Computed values

compound & symmetry & system & functional & result \\
\hline
Al1 As1 Ga3 Sb3 & P3m1, no. 156 & +2% biaxial strain in the (0001) plane, other dimensions held & r²SCAN & mean nearest-neighbor separation 2.616 angstrom; minimum first-shell coordination distance d_min of Sb 2.664 angstrom; distance from antimony to the furthest atom in its first coordination sphere 2.696 angstrom \\
Y3CoAlS7 (yttrium cobalt aluminum sulfide) & P6_3, no. 173 & (10-10) surface plane, top layer a half layer of Co, then S, S, S, Y, Y, S, AlS, Y, S, S, S, S, Y, AlS, S, Y, Y, S, S, S and 2 Co & r²SCAN & outward relaxation of surface Co atoms relative to the slab center -0.67 angstrom \\